{"formula": "Y3HfN4", "sg": "Cmmm", "xc": "r2SCAN meta-GGA", "shear modulus [GPa]": 147, "Young modulus [GPa]": 353}
{"formula": "SrInSn", "sg": "P6_3/mmc", "xc": "r2SCAN meta-GGA", "shear modulus [GPa]": 24.6, "Young modulus [GPa]": 60.6, "Poisson's ratio": 0.23, "mass per unit volume [g/cm^3]": 5.63, "bulk modulus under hydrostatic loading [GPa]": 35.7, "elastic anisotropy (universal index)": 0.46}
{"formula": "Nb9Mo7", "sg": "Pm-3m", "xc": "r2SCAN meta-GGA", "shear modulus [GPa]": 69.6, "Young modulus [GPa]": 189, "Poisson's ratio": 0.36, "mass per unit volume [g/cm^3]": 9.30, "bulk modulus under hydrostatic loading [GPa]": 218, "elastic anisotropy (universal index)": 0.86}
{"formula": "LaRu2RhB2", "sg": "Cmmm", "xc": "r2SCAN meta-GGA", "shear modulus [GPa]": 109, "Young modulus [GPa]": 279, "Poisson's ratio": 0.29, "mass per unit volume [g/cm^3]": 9.51, "bulk modulus under hydrostatic loading [GPa]": 218, "elastic anisotropy (universal index)": 0.25}
{"formula": "Fe2SeS3", "sg": "Pm", "xc": "r2SCAN meta-GGA", "shear modulus [GPa]": 124, "Young modulus [GPa]": 289, "Poisson's ratio": 0.17, "mass per unit volume [g/cm^3]": 5.58, "bulk modulus under hydrostatic loading [GPa]": 145, "elastic anisotropy (universal index)": 0.22}
{"formula": "SrNi4In6", "sg": "I-42m", "xc": "r2SCAN meta-GGA", "shear modulus [GPa]": 47.9, "Young modulus [GPa]": 121, "Poisson's ratio": 0.27, "mass per unit volume [g/cm^3]": 7.76, "bulk modulus under hydrostatic loading [GPa]": 86.5, "elastic anisotropy (universal index)": 0.24}
{"formula": "TiHg2Cd", "sg": "P4/mmm", "xc": "r2SCAN meta-GGA", "shear modulus [GPa]": 29.9, "Young modulus [GPa]": 79.6, "Poisson's ratio": 0.33, "mass per unit volume [g/cm^3]": 11.6, "bulk modulus under hydrostatic loading [GPa]": 78.2, "elastic anisotropy (universal index)": 0.69}
{"formula": "Ta2PtSe2S4", "sg": "C2/m", "xc": "r2SCAN+rVV10", "shear modulus [GPa]": 24.5, "Young modulus [GPa]": 62.3, "Poisson's ratio": 0.27, "mass per unit volume [g/cm^3]": 7.52, "bulk modulus under hydrostatic loading [GPa]": 32.2, "elastic anisotropy (universal index)": 5.3}
{"formula": "Sr2Pt4Ge3Si", "sg": "P-4m2", "xc": "r2SCAN meta-GGA", "shear modulus [GPa]": 31.4, "Young modulus [GPa]": 86.1, "Poisson's ratio": 0.37, "mass per unit volume [g/cm^3]": 10.3, "bulk modulus under hydrostatic loading [GPa]": 111, "elastic anisotropy (universal index)": 2.4}
{"formula": "Sc2(CN2)3", "sg": "R-3c", "xc": "r2SCAN meta-GGA", "shear modulus [GPa]": 31.6, "Young modulus [GPa]": 84.8, "Poisson's ratio": 0.34, "mass per unit volume [g/cm^3]": 2.35, "bulk modulus under hydrostatic loading [GPa]": 71.8, "elastic anisotropy (universal index)": 2.8}
{"formula": "La3Pd4Si2", "sg": "C2/m", "xc": "r2SCAN meta-GGA", "shear modulus [GPa]": 22.8, "Young modulus [GPa]": 62.6, "Poisson's ratio": 0.38, "mass per unit volume [g/cm^3]": 7.53, "bulk modulus under hydrostatic loading [GPa]": 82.1, "elastic anisotropy (universal index)": 1.1}
{"formula": "ZrNb2C3", "sg": "Immm", "xc": "r2SCAN meta-GGA", "shear modulus [GPa]": 201, "Young modulus [GPa]": 489, "Poisson's ratio": 0.21, "mass per unit volume [g/cm^3]": 7.35, "bulk modulus under hydrostatic loading [GPa]": 284, "elastic anisotropy (universal index)": 0.12}
{"formula": "TiCuAuAl", "sg": "F-43m", "xc": "r2SCAN meta-GGA", "shear modulus [GPa]": 36.8, "Young modulus [GPa]": 102, "Poisson's ratio": 0.39, "mass per unit volume [g/cm^3]": 9.26, "bulk modulus under hydrostatic loading [GPa]": 153, "elastic anisotropy (universal index)": 6.6}
{"formula": "Th2TeS", "sg": "P63/mmc", "xc": "r2SCAN+rVV10", "shear modulus [GPa]": 32, "Young modulus [GPa]": 86}
{"formula": "YMoN2", "sg": "P6_3/mmc", "xc": "r2SCAN meta-GGA", "shear modulus [GPa]": 66, "Young modulus [GPa]": 181}
{"formula": "LaY2Mg", "sg": "P4/mmm", "xc": "r2SCAN meta-GGA", "shear modulus [GPa]": 20.1, "Young modulus [GPa]": 50.8, "Poisson's ratio": 0.26, "mass per unit volume [g/cm^3]": 4.43, "bulk modulus under hydrostatic loading [GPa]": 35.0, "elastic anisotropy (universal index)": 6.5}
{"formula": "Mn3B7O13I", "sg": "F-43c", "xc": "r2SCAN+U", "shear modulus [GPa]": 89.4, "Young modulus [GPa]": 226, "Poisson's ratio": 0.26, "mass per unit volume [g/cm^3]": 4.09, "bulk modulus under hydrostatic loading [GPa]": 159, "elastic anisotropy (universal index)": 0.23}
{"formula": "CaMg11Ag", "sg": "C2/m", "xc": "r2SCAN meta-GGA", "shear modulus [GPa]": 24.5, "Young modulus [GPa]": 61.1, "Poisson's ratio": 0.24, "mass per unit volume [g/cm^3]": 2.27, "bulk modulus under hydrostatic loading [GPa]": 39.9, "elastic anisotropy (universal index)": 0.28}
{"formula": "C8H10BrNO", "sg": "P-1", "xc": "r2SCAN+rVV10", "shear modulus [GPa]": 7.4, "Young modulus [GPa]": 19.3, "Poisson's ratio": 0.31, "mass per unit volume [g/cm^3]": 1.81, "bulk modulus under hydrostatic loading [GPa]": 15.7, "elastic anisotropy (universal index)": 4.2}
{"formula": "Pt2Cu3", "sg": "C2/m", "xc": "r2SCAN meta-GGA", "shear modulus [GPa]": 55.0, "Young modulus [GPa]": 151, "Poisson's ratio": 0.38, "mass per unit volume [g/cm^3]": 14.6, "bulk modulus under hydrostatic loading [GPa]": 203, "elastic anisotropy (universal index)": 1.3}
{"formula": "Cd4Se3S", "sg": "Pmn21", "xc": "r2SCAN meta-GGA", "shear modulus [GPa]": 15, "Young modulus [GPa]": 42}
{"formula": "Sr2AuGe", "sg": "P2_1/m", "xc": "r2SCAN meta-GGA", "shear modulus [GPa]": 21.6, "Young modulus [GPa]": 55.2, "Poisson's ratio": 0.28, "mass per unit volume [g/cm^3]": 6.26, "bulk modulus under hydrostatic loading [GPa]": 40.9, "elastic anisotropy (universal index)": 0.12}
{"formula": "CrOsO4", "sg": "Pnc2", "xc": "r2SCAN+U", "shear modulus [GPa]": 116, "Young modulus [GPa]": 299}
{"formula": "Hf2CdN", "sg": "P6_3/mmc", "xc": "r2SCAN meta-GGA", "shear modulus [GPa]": 86, "Young modulus [GPa]": 215}
{"formula": "CoTi(SO4)3", "sg": "Cc", "xc": "r2SCAN+U", "shear modulus [GPa]": 32.3, "Young modulus [GPa]": 83.4, "Poisson's ratio": 0.29, "mass per unit volume [g/cm^3]": 2.83, "bulk modulus under hydrostatic loading [GPa]": 56.2, "elastic anisotropy (universal index)": 3.1}
{"formula": "CaMg5Sb4", "sg": "P-3m1", "xc": "r2SCAN meta-GGA", "shear modulus [GPa]": 22, "Young modulus [GPa]": 57}
{"formula": "La5Bi4Se", "sg": "Immm", "xc": "r2SCAN+rVV10", "shear modulus [GPa]": 32.1, "Young modulus [GPa]": 81.0, "Poisson's ratio": 0.26, "mass per unit volume [g/cm^3]": 7.70, "bulk modulus under hydrostatic loading [GPa]": 56.4, "elastic anisotropy (universal index)": 1.7}
{"formula": "Zr6PdZn", "sg": "Pm-3", "xc": "DFT (PBEsol)", "shear modulus [GPa]": 33, "Young modulus [GPa]": 90}
{"formula": "Ba4CaCu2O6(CO3)", "sg": "Amm2", "xc": "r2SCAN+U+rVV10", "shear modulus [GPa]": 36, "Young modulus [GPa]": 94}
{"formula": "Ba3MgIr2O9", "sg": "P-3m1", "xc": "r2SCAN meta-GGA", "shear modulus [GPa]": 82.9, "Young modulus [GPa]": 210, "Poisson's ratio": 0.27, "mass per unit volume [g/cm^3]": 8.12, "bulk modulus under hydrostatic loading [GPa]": 150, "elastic anisotropy (universal index)": 0.07}
{"formula": "Te2O5", "sg": "P2_1", "xc": "r2SCAN meta-GGA", "shear modulus [GPa]": 45, "Young modulus [GPa]": 105}
{"formula": "Ti2Mo5", "sg": "R-3m", "xc": "r2SCAN meta-GGA", "shear modulus [GPa]": 73.5, "Young modulus [GPa]": 198, "Poisson's ratio": 0.35, "mass per unit volume [g/cm^3]": 8.74, "bulk modulus under hydrostatic loading [GPa]": 220, "elastic anisotropy (universal index)": 0.78}